{"formula": "SrCd2Sb2", "sg": "P-3m1", "xc": "hybrid DFT (HSE06)", "calculated band gap [eV]": 0.6}
{"formula": "Mo2NiP3", "sg": "C2/m", "xc": "DFT (r2SCAN)", "interband ε2 (0.5 eV)": 63, "interband ε2 (0.75 eV)": 40, "interband ε2 (1 eV)": 34, "interband ε2 (1.25 eV)": 26, "interband ε2 (1.5 eV)": 23, "interband ε2 (2 eV)": 22}
{"formula": "Mg2CdO3", "sg": "P2/m", "xc": "rSCAN", "median energy of the optical transitions [eV]": 9.781}
{"formula": "Ba3Sc2O5F2", "sg": "I4/mmm", "case": "temperature: 300 K", "xc": "DFT (r2SCAN)", "cubic forces at classical thermal displacements percent of harmonic": 15, "four phonon percent of heat carrying phonons scattering": 14, "tunnelling percent of conductivity": 10}
{"formula": "MnPtNi4", "sg": "Cmmm", "xc": "DFT (r2SCAN)", "lattice constant a [Å]": 3.638, "lattice constant b [Å]": 10.75, "lattice constant c [Å]": 3.653, "density [g/cm³]": 11.27, "mean distance to the nearest neighbour [Å]": 2.491}
{"formula": "SnPbMg2SeTe3", "sg": "Pm", "xc": "DFT-PBEsol", "shear modulus (Hill average) [GPa]": 11.02, "Young's modulus (Hill average) [GPa]": 29.89, "Poisson's ratio (Hill average)": 0.356, "longitudinal speed of sound in a polycrystal [km/s]": 3.033, "transverse speed of sound in a polycrystal [km/s]": 1.434}
{"formula": "ordered Ga0.5Al0.5F3", "sg": "R-3", "case": "temperature: 300, mass of: Ga, mass: 27.0", "xc": "Boltzmann equation in r2SCAN, with Ga's mass set to 27", "share of the lattice thermal conductivity that is tunnelling between modes at 300 K by the Boltzmann equation in r2SCAN, with one element's mass changed [%]": 2.92, "share of the heat-carrying phonons' scattering that is by four-phonon collisions at 300 K by the Boltzmann equation in r2SCAN, with one element's mass changed [%]": 7.4, "free path beyond which half of the heat is carried at 300 K by the Boltzmann equation in r2SCAN, with one element's mass changed [nm]": 16.9, "lattice thermal conductivity along a at 300 K by the Boltzmann equation in r2SCAN, with one element's mass changed [W/(m K)]": 12.96, "lattice thermal conductivity along b at 300 K by the Boltzmann equation in r2SCAN, with one element's mass changed [W/(m K)]": 12.96, "lattice thermal conductivity along c at 300 K by the Boltzmann equation in r2SCAN, with one element's mass changed [W/(m K)]": 18.90}
{"formula": "Cu2CrO2", "sg": "P-3m1", "xc": "hybrid DFT (HSE06)", "remark": "not the ground state", "lowest optical phonon at the zone centre (negative if imaginary) [cm⁻¹]": 52.14}